DFT results

According to HSE06, Ca2CN2I2 [C2/m, monoclinic] has a calculated minimum vertical gap between the valence and conduction bands of 4.99 eV.
At the PBE0 level, Hf2CaSrO6 [R3, rhombohedral] shows a calculated minimum vertical gap between the valence and conduction bands of 6.89 eV, a ρ of 7.20 g/cm3 and an E_compound − E_competing phases of 19 meV per atom.
At the r2SCAN level, ReTl3O5 [R-3, rhombohedral] shows a calculated minimum vertical gap between the valence and conduction bands of 2.18 eV.
At the HSE06 level, Nb2TiBr6 [P1, triclinic] shows a calculated minimum vertical gap between the valence and conduction bands of 1.35 eV.
According to HSE06, RbS [Immm, orthorhombic] has a calculated minimum vertical gap between the valence and conduction bands of 2.96 eV.
At the r2SCAN level, ZnGeTeO6 [P312, trigonal] shows a calculated minimum vertical gap between the valence and conduction bands of 2.92 eV.
According to HSE06+D3, VF3 [R-3c, rhombohedral] has a calculated minimum vertical gap between the valence and conduction bands of 3.09 eV and a ρ of 3.62 g/cm3. Measurements on VF3 (R-3c) find a density of 3.363 g/cm³ (292 K).
At the HSE06 level, NaTl2Ag3S3 [P63/mmc] shows a calculated minimum vertical gap between the valence and conduction bands of 0.79 eV.